Calculations on NbNa3O8 in I-42m with r2SCAN meta-GGA yield a unit cell volume of 293.0 Å³ and a number of formula units Z of 2.

With r2SCAN meta-GGA, we obtain for brannerite-type V2MnO6 in C2/m a unit cell volume (18 atoms) of 200.7 Å³ and a volume per atom of 11.15 Å³.